When substitutional lead on the indium site (next to 4 As) in In3Ga3As5Sb (Pmm2) (substituted fraction x = 1/6) is calculated with PBEsol+D3 (remark: doubtful: it includes the strain energy of another functional's geometry), the energy of substitution is 1.07 eV.
We ran optB86b-vdW on Ti5Ru (Cmmm) (+3% uniaxial strain along [100]) and found that its DOS near EF (about ±0.2 eV) is 1.300 states/eV per atom.
When Gd(SO4)(OH) (P2_1/c) is calculated with DFT (r2SCAN), the magnitude of the H quadrupole coupling constant is 0.280 MHz, the max. NQR freq. (H) is 0.211 MHz, the EFG tensor eigenvalue Vzz for S is 1.66 ×10²¹ V/m², the S-site field-gradient asymmetry parameter is 0.47, the magnitude of the S quadrupole coupling constant is 2.78 MHz and the max. NQR freq. (S) is 1.44 MHz.
When a (100)-oriented CdZnGe2P4 surface (I-4) is calculated with DFT (r2SCAN), the r2SCAN energy change on adsorption of H2 without dissociation is -0.05 eV.
When Sr2Ni17 (R-3m) is calculated with DFT (r2SCAN), the EFG tensor eigenvalue Vzz for Sr is 3.07 ×10²¹ V/m², the Sr-site field-gradient asymmetry parameter is 0.00, the magnitude of the Sr quadrupole coupling constant is 22.7 MHz and the max. NQR freq. (Sr) is 3.78 MHz.
We ran DFT (r2SCAN) on Sr3Rh7Si2 (R-3m) and found that its shortest Rh–Si bond length is 2.37 angstrom, its distance between nearest rhodium atoms is 2.74 angstrom, its shortest Sr–Rh bond length is 3.24 angstrom and its shortest Sr–Si bond length is 3.24 angstrom.
We ran r2SCAN+rVV10 on In2Te3 (C2/m) and found that its interband ε2 at 3 eV is 16 and its interband ε2 at 5 eV is 9.3.
We ran DFT (r2SCAN) on La2NiPtZn4 (Amm2) and found that its bulk modulus K is 79 GPa.
We ran HSE12s on a (110)-oriented Sr2AgBi surface (Fm-3m) (14.0 Å thick) (remark: doubtful: it includes the strain energy of another functional's geometry) and found that its specific surface energy is 0.53 J/m².
When CrTiBr6 (C2/c) is calculated with r2SCAN+U+rVV10, the antiferromagnetic transition temperature is 14 K, the magnetic transition temperature from mean-field theory (MFT) is 44 K, the Weiss constant θ is 21 K, the magnon bandwidth is 32 meV, the maximum magnon velocity is 1.2 km/s and the smallest spin wave velocity is 0.35 km/s.
When V4Co5 (I4/mmm) is calculated with DFT (r2SCAN), the worst-axis resistivity scaling figure of merit ρ0 × λ is 23.3 ×10⁻¹⁶ Ω m².
We ran DFT (r2SCAN) on a (110)-oriented wurtzite-derived Mg2SbN3 surface (MgSbN2 termination above MgN) and found that its unoccupied surface-state position below the conduction band edge is 0.34 eV and its isotropic surface stress f (tensile positive) is -0.6 N/m.
When substitutional lithium on the beryllium site in Cd3BeTe4 (I-42m) is calculated with r2SCAN+rVV10 with HSE06 band edges, the (0/-1) acceptor level above the valence band is 0.12 eV and the (0/-1) acceptor level below the conduction band is 1.94 eV.
We ran r2SCAN+rVV10 shifted to the HSE06 gap on RbTl2Br3 (Immm) and found that its lowest photon energy with direct absorption coefficient α_dir ≥ 1 μm⁻¹ is 3.72 eV, its computed blueshift of the absorption onset from the bandgap is 0.06 eV, its lowest photon energy with direct absorption coefficient α_dir ≥ 10 μm⁻¹ is 4.16 eV, its direct absorption coefficient at 589 nm is 0.00 per μm and its maximum theoretical PV efficiency for a 0.5-micrometer-thick absorber (direct absorption only) is 0.5 %.
When BaCd2AsP (P3m1) is calculated with r2SCAN+rVV10, the electron effective mass is 0.17 m0.
When CoPdGe (P-62m) (double counting: fixed, bands: pbesol, kelvin: 600) is calculated with PBEsol+DMFT at 600 K with a fixed double counting, paramagnetic, the PM-state E_gap (DMFT) is 0.0 eV, the DFT+DMFT mass enhancement factor is 1.85, the Sommerfeld coefficient γ per formula unit from DMFT is 15.2 mJ/(mol K²), the largest long-time local moment (z component, paramagnetic DMFT) is 0.59 μ_B and the maximum DMFT instantaneous local moment √⟨m_z²⟩ is 1.45 μ_B.
When a 2D slab of SiP (bilayer, 180° twist, P on top of Si) is calculated with DFT (r2SCAN), the computed Eg^dir is 2.267 eV.
We ran r2SCAN+U on NaDyNiWO6 (P21) (remark: 4f moments left out) and found that its slope of ln(magnetic moment) vs. ln(volume) is 0.01 and its bulk modulus (K) is 152 GPa.
When substitutional chromium on the aluminum site in a-O0.625Al0.25Hf0.125 (⟨…⟩ over sites) is calculated with hybrid DFT (HSE06) (remark: this method failed its lab check; a learned potential made the glass), the effective correlation energy U_eff at q = +1 is 1.13 eV and the effective correlation energy U_eff at q = 0 is 1.83 eV.
We ran hybrid DFT (HSE06) on Cs2U2HfTiTe10 (P2/m) and found that its computed band gap Eg is 0.00 eV.
When Co3Ga (Pmmn) is calculated with DFT (r2SCAN), the slope of ln(magnetic moment) vs. ln(volume) is 0.85 and the bulk modulus (K) is 185 GPa.
When a film of fcc Co(111) on cubic Mg2Ge(111) is calculated with r2SCAN+rVV10 with HSE06 band edges (remark: this method failed a lab check: a barrier's change between two metals on one substrate), the Schottky barrier Φn is -0.01 eV and the Schottky barrier Φp is 0.43 eV.
We ran hybrid DFT (HSE06) on HgSe (I4/mmm) (remark: doubtful: it includes the strain energy of another functional's geometry) and found that its formation enthalpy is 0.02 eV atom⁻¹. As measured, HgSe (α, F-43m) has a formation enthalpy of -57.011 kJ/mol (298 K).
We ran DFT (r2SCAN) on Mg2Pt3Al2 (R-3m) (remark: metallic, and in good metals electrons carry most of the heat) and found that its B/G is 1.86, its vl is 4.77 km/s, its transverse speed of sound is 2.67 km/s, its average elastic wave velocity vm is 2.97 km/s, its Debye temperature θD is 348 K and its minimum lattice thermal conductivity κ_min is 0.87 W m⁻¹ K⁻¹.
When Ni2PtAu (Pmmm) is calculated with DFT (r2SCAN), the magnetization M is 0.49 μB per atom.
When MgGa2GeN4 (I-42m) (-1.5% uniaxial strain along [001]) is calculated with hybrid DFT (HSE06), the a-axis lattice constant is 4.598 angstrom, the c-axis length is 8.676 angstrom, the density ρ is 5.295 g/cm3, the average nearest-neighbor distance is 1.908 angstrom, the min. Mg–1NN distance is 2.060 angstrom and the distance from Mg to its farthest first-shell neighbor is 2.060 angstrom.
We ran r2SCAN+U on a disordered solid solution of MnCaSiO4 (Pnma) and found that its formation enthalpy is -2.96 eV atom⁻¹.
We ran DFT-LDA on CsPbBr3 (R-3c) (-1.5% biaxial strain in the (0001) plane) and found that its min. optical phonon freq. at Γ (imag. as negative) is -26.02 cm-1.
When Ti4CN3 (P2/c) is calculated with DFT (r2SCAN), the formation enthalpy is -1.73 eV atom⁻¹.
When NdNi2P2 (I4/mmm) is calculated with DFT (r2SCAN), the average imaginary part of the interband relative permittivity (800–2500 nm) is 27.
When cubic perovskite CsMgCl3 (P = 2 GPa) is calculated with BLYP (remark: without LO-TO splitting), the highest phonon wavenumber at q = 0 (without LO–TO splitting) is 220 cm-1.
When substitutional magnesium on the copper site in BaYCuTe3 (Cmcm) is calculated with r2SCAN+rVV10 with HSE06 band edges, the (+1/0) donor level above the valence band is 1.13 eV and the (+1/0) donor level below the conduction band is 0.03 eV.